{"compound": "In2SeS2", "space_group": "P-3m1, #164", "method": "r²SCAN + spin-orbit coupling", "remark": "The undoped crystal's own electrons and holes change the coefficient by 10 μV/K or more up to 10¹⁸ per cm³ at 600 K and up to 10²⁰ at 900 K, and the second set's often at heavier doping and lower temperature too. Those values, of which some even have their sign reversed, hang on the gap, and on giving electrons and holes the same relaxation time. r2SCAN usually makes a gap too narrow. HSE06 gives these bands a gap of 1.02 eV", "undoped Seebeck coefficient with scattering by density of states (600 K) [μV/K]": -561, "undoped Seebeck coefficient with scattering by density of states (900 K) [μV/K]": -381}